| Formula | Symmetry | Functional | Result |
|---|---|---|---|
| Ba3Pt4Bi4 | Imm2 | r2SCAN+rVV10 | cell volume 634.3 Å³; number of atoms in the cell 22; volume per atom 28.83 Å³ |
| tetragonal aluminum tantalate (AlTaO$_{4}$) | I4$_{1}$/a | r2SCAN | unit-cell volume (Z = 4) 229.9 Å³ |
| BeSiN2 | Pmc21 | r2SCAN+rVV10 | volume of the unit cell (8 atoms) 66.16 Å³ |
| rock-salt thorium mononitride | Fm$\bar{3}$m | HSEsol | unit cell volume 133.9 Å³; number of atoms in the cell 8 |
| cubic cadmium selenide (CdSe) | Fm$\bar{3}$m | PBE+D3 | unit cell volume (Z = 4) 182.0 Å³ |
| Cs6Na2Te | Fm-3m | r2SCAN+rVV10 | unit cell volume 3089 Å³; number of atoms in the cell 36 |
| rhombohedral Pt$_{3}$O$_{8}$ | R$\bar{3}$ | LDA | unit-cell volume (hexagonal axes, Z = 3) 338.7 Å³ |
| monoclinic Ge$_{9}$SnSi$_{2}$ | Cm | LDA | unit-cell volume (Z = 2) 540.7 Å³ |
| antifluorite magnesium germanide | Fm$\bar{3}$m | PET-MAD-S 1.6+D3(BJ) (machine-learned potential) | unit cell volume 253.1 Å³; number of atoms in the cell 12 |
| triclinic SnP$_{2}$Se$_{2}$S$_{4}$ | P1 | rev-vdW-DF2 | volume of the unit cell 213.6 Å³; number of atoms in the cell 9 |
| half-Heusler MgNiSb | F-43m | r2SCANh | volume of the conventional unit cell (12 atoms) 217.6 Å³; volume per atom 18.13 Å³ |
| monoclinic Al$_{2}$VO$_{8}$P | C2 | r2SCAN | unit cell volume (24 atoms) 387.6 Å³; volume per atom 16.15 Å³ |